Crystal; Symmetry; System; Theory; Remark; Result
monoclinic CCrNaO7S; No. 4; -; r2SCAN+U; -; formation energy -1.84 eV atom⁻¹
triclinic I2SSeZr; No. 2; -; HSE06; -; "theoretical minimum direct band gap 2.07 eV; theoretical electronic band gap Eg with SOC included 1.93 eV; theoretical minimum vertical band gap in the presence of SOC 1.99 eV"
Mn2NbSi; Fm-3m; double counting: fixed, bands: pbesol, kelvin: 600; PBEsol+DMFT at 600 K with a fixed double counting; -; DMFT magnetic-ion character of the band-edge states (lesser of the two edge values, 0 if there is no gap or a broad band defines it) 0.00 %
monoclinic O8SnTiZr2; No. 3; p-type conduction; HSE06 + SOC; -; "(S²σ/τ)_max at T = 300 K 17 ×10¹⁰ W/(m K² s); (S²σ/τ)_max at T = 600 K 29 ×10¹⁰ W/(m K² s); (S²σ/τ)_max at T = 900 K 33 ×10¹⁰ W/(m K² s)"
monoclinic BiNiTi3; No. 11; -; r2SCAN; -; "shear modulus of elasticity 46.4 GPa; elastic modulus 121 GPa; Poisson ratio 0.31; calculated density 7.60 g/cc; B 104 GPa; universal anisotropy index (5G_V/GR + KV/KR − 6) 0.74"
bulk 2H-molybdenum disulphide; -; interstitial Co diffusion, charge state +1, unpaired electrons: 2; RPA+ on r2SCAN's orbitals; this method missed its lab check; Em in the (0 0 1) plane 0.46 eV
Ba2PtCuAl4; Amm2; -; r2SCAN; -; worst-axis ρ0λ 30.5 ×10⁻¹⁶ Ω m²
monoclinic Al2Te5; No. 15; -; r2SCAN+rVV10; -; "sliding energy barrier 0.47 meV Å⁻²; sliding energy barrier (higher value if there are two interlayer gaps) 0.47 meV Å⁻²"
LaNiPdSi2; I-4m2; (001) surface, ending in La over Si; r2SCAN; -; electron work function 2.36 eV
orthorhombic Ag3PSe4; No. 31; phosphorus 2p core state, reference: CoP, in space group 62; r2SCAN; -; "binding energy below the valence band edge 130.95 eV; shift in binding energy 1.45 eV; initial-state component of the XPS chemical shift 0.94 eV; final-state contribution to the core-level shift 0.50 eV"
orthorhombic BaLaNiTe3; No. 63; -; r2SCAN+rVV10; -; energy separation to the next valence band of the same spin 0.00 eV
orthorhombic Al5CaIr2; No. 71; -; r2SCAN; -; theoretical band gap 0.00 eV